With r2SCAN+rVV10, we obtain for W3SbSe5 (Cm) a cell volume V of 763.9 Å³, a number of formula units Z of 4 and a volume per atom of 21.22 Å³.

Calculations on Mg2PN3 (Cc) with r2SCAN meta-GGA yield a cell volume (Z = 4) of 261.1 Å³.

With DFT (PBEsol), we obtain for Pb2Au (I4/mcm) a cell volume V of 319.5 Å³ and a number of formula units Z of 4.

With SevenNet-0 (machine-learned potential), we obtain for CaY2SnO6 (R3) a conventional cell volume (hexagonal axes) of 430.4 Å³, a number of formula units Z of 3 and a volume per atom of 14.35 Å³.

With SevenNet-0 (machine-learned potential), we obtain for MgPbCdSnTe4 (P2/m) a unit-cell volume of 246.4 Å³ and a number of atoms in the cell of 8.

With rSCAN, we obtain for Sn2Ge (Fm-3m) a unit cell volume of 331.5 Å³ and a number of atoms in the cell of 12.

Calculations on HB3O5 (P21) with DFT (PBE) yield a volume of the unit cell (Z = 2) of 126.0 Å³.

With DFT (PBE), we obtain for Cr3Mo (Fm-3m) a volume of the unit cell (Z = 4) of 202.5 Å³.

Calculations on WMo3N4 (P3m1) with PET-OMat-S (machine-learned potential) yield a cell volume V of 94.58 Å³ and a number of atoms in the cell of 8.

With r2SCAN+rVV10, we obtain for NaMg2AlTe4 (Pc) a unit cell volume of 539.8 Å³, a number of formula units Z of 2 and a volume per atom of 33.74 Å³.

Calculations on V3GaC (Cmcm) with r2SCAN meta-GGA yield a cell volume V (20 atoms) of 239.9 Å³ and a volume per atom of 11.99 Å³.

With vdW-DF-cx, we obtain for CuSbSF2 (Cmcm) (remark: doubtful: it relaxed to a cell whose proportions differ from the given one's by over 8%) a unit-cell volume of 331.4 Å³, a number of formula units Z of 4 and a volume per atom of 16.57 Å³.

Calculations on LiYO2 (P63/mmc) with HSE06 hybrid DFT yield a unit-cell volume (8 atoms) of 119.3 Å³.

With r2SCAN meta-GGA, we obtain for Mo3C2 (Pmn21) a unit cell volume of 116.5 Å³ and a number of atoms in the cell of 10.

With r2SCAN meta-GGA, we obtain for Hg3Ga2S6 (P21) a cell volume V of 522.5 Å³ and a number of formula units Z of 2.

Calculations on CsNa2BiF6 (R3) with PET-MAD-S 1.6 (machine-learned potential) yield a volume of the conventional unit cell (hexagonal axes) of 513.8 Å³ and a number of atoms in the cell of 30.